{"formula": "NiAs2O6", "sg": "P42/mnm", "xc": "r²SCAN+U", "remark": "not an altermagnet", "degree of spin polarisation of a current flowing in the best direction [%]": 0.00, "maximum altermagnetic spin splitting [eV]": 0.00, "average AM spin splitting [eV]": 0.000}